Compound  Symmetry  Method  Remark  Result
BaSrLaFeO6  F-43m  r2SCAN  not the ground state  cell volume (Z = 4) 578.6 Å³; volume per atom 14.47 Å³
Ag8AlRh7S16  C2/m  r2SCANh  -  cell volume 1232 Å³; number of formula units Z 2
YScIr6B  F-43m  TM  -  cell volume (Z = 4) 528.0 Å³
sulvanite Cu3S4V  -  r2SCAN  -  cell volume (8 atoms) 155.4 Å³
NaIn3  I4/mmm  r2SCAN  -  cell volume 201.7 Å³; number of atoms in the cell 8
GeI4Si3Te4  P1  r2SCAN+D3(BJ)  -  cell volume (12 atoms) 430.8 Å³
BiLaO5Ru  Imm2  r2SCAN+rVV10  -  cell volume (16 atoms) 223.4 Å³
CdPbRb2  Cmcm  PBEsol  -  cell volume (Z = 4) 662.0 Å³
AsBaMn2O6  Cm  r2SCAN  -  cell volume (20 atoms) 253.2 Å³; volume per atom 12.66 Å³
Al2As6Ga3In  Pmm2  LDA  -  cell volume (Z = 1) 277.3 Å³
ScInSnAl  P-1  HSE06  -  cell volume 85.64 Å³; number of atoms in the cell 4; volume per atom 21.41 Å³
TiPdGe  F-43m  PBEsol  -  cell volume (Z = 4) 203.7 Å³; volume per atom 16.98 Å³
Sr3RhCmO6  R-3c  r2SCAN  -  cell volume (hexagonal axes) 959.6 Å³; number of atoms in the cell 66
NaP2Pd  C2/c  r2SCAN  -  cell volume 558.7 Å³; number of atoms in the cell 32
B2CoFe  Pmn21  r2SCAN  -  cell volume 62.64 Å³; number of formula units Z 2
TiZrTa2Si2  I4mm  PBEsol  -  cell volume 204.0 Å³; number of formula units Z 2
PdPtZr6  Pm-3  HISS  -  cell volume (8 atoms) 162.1 Å³; volume per atom 20.27 Å³
CuIr2Rh2  Cm  r2SCAN  -  cell volume 135.4 Å³; number of atoms in the cell 10
1T-SnSe2  P-3m1  PET-OMAD-S+D3(BJ) (machine-learned potential)  -  cell volume 70.02 Å³; number of formula units Z 1
Fe2O6PbSn  Fm-3m  PET-OMat-S (machine-learned potential)  -  cell volume 478.6 Å³; number of formula units Z 4; volume per atom 11.97 Å³
Sr2Fe3O3Se2  Pbam  r2SCAN  -  cell volume 316.4 Å³; number of atoms in the cell 20; volume per atom 15.82 Å³
CrGa4  Im-3m  vdW-DF3-opt1  -  cell volume 174.4 Å³; number of formula units Z 2
NiW  P4/mmm  PET-OMat-S (machine-learned potential)  -  cell volume 26.74 Å³; number of atoms in the cell 2
BrMn2P  P-6m2  rev-vdW-DF2  -  cell volume (12 atoms) 253.7 Å³; volume per atom 21.14 Å³